First-principles data

formula; space group; system; theory; remark; result
C₂₀H₈F₁₂N₂O₈Ru₂; P1̄; -; r2SCAN+rVV10; -; "E_above_hull 226 meV/atom; cohesive energy (E_coh) 5.23 eV per atom; crystal density 2.31 g/cc"
LiSrBS3; Pnma; -; DFT-r2SCAN; -; "average partial charge on lithium by Bader partitioning 0.90 e; average partial charge on strontium by Bader partitioning 1.57 e; average partial charge on boron by Bader partitioning 1.70 e; average partial charge on sulfur by Bader partitioning -1.39 e"
In₂Cu₂SeS₃; C2; vacancy on the indium sublattice, optimal growth conditions for forming the defect; r2SCAN with HSE06 band edges; further charges may be stable; E_form (EF at midgap) 2.15 eV
Ba₅Sb₂OTe; P4/mmm; -; SevenNet-0 (machine-learned potential); -; lowest optical phonon frequency at Γ (imaginary shown as negative) -105.9 cm-1
PbGe; Imm2; -; DFT-r2SCAN; -; atomic volume 31.7 Å³ per atom
TiPdZn6; Amm2; -; DFT-r2SCAN; -; "stiffness coefficient c11 208 GPa; stiffness coefficient c12 97.9 GPa; stiffness coefficient c13 60.4 GPa; stiffness coefficient c22 123 GPa; stiffness coefficient c23 105 GPa; stiffness coefficient c33 174 GPa"
PdCs₂As₂; Cmcm; at T = 300 K; r2SCAN+rVV10; -; "phonon frequency below which 50% of the heat is carried 28 cm-1; phonon frequency below which 90% of the heat is carried 66 cm-1"
β-Ga₂O₃; C2/m; carbon replacing oxygen adjacent to germanium replacing gallium; DFT-HSE06; -; "pairing energy (positive if bound) for (C_O-Ge_Ga)⁺ from C_O⁰ + Ge_Ga⁺ 0.52 eV; pairing energy (positive if bound) for (C_O-Ge_Ga)⁰ from C_O⁻ + Ge_Ga⁺ 1.15 eV; pairing energy (positive if bound) for (C_O-Ge_Ga)⁻ from C_O²⁻ + Ge_Ga⁺ 1.70 eV"
NbS₃-I; P1̄; hydrogen interstitial, optimal growth conditions for forming the defect; r2SCAN+rVV10 with HSE06 band edges; further charges may be stable; "E_form at the VBM (q = +1) 0.92 eV; E_form at the VBM (q = 0) 1.55 eV; E_form at the VBM (q = -1) 2.01 eV"
Sc₆GeTe₅; C2/m; -; DFT-r2SCAN; -; N(EF) including spin-orbit coupling 0.64 per eV per atom
Fe₃AmB₄O₁₂; C2; -; r2SCAN+U shifted to the HSE06 gap; -; "direct-transition absorption onset at α = 1 × 10⁴ cm⁻¹ 3.27 eV; calculated energy difference ΔE (absorption onset minus band gap) 0.05 eV; direct-transition absorption onset at α = 10 × 10⁴ cm⁻¹ 4.07 eV; direct-transition absorption coefficient α(589 nm) 0.00 per μm; η_max of an ideal 0.5 μm thick solar cell (direct transitions only) 0.8 %"
GaPd₂Sr₂; Fdd2; -; DFT-r2SCAN; -; ΔEf -0.72 eV per atom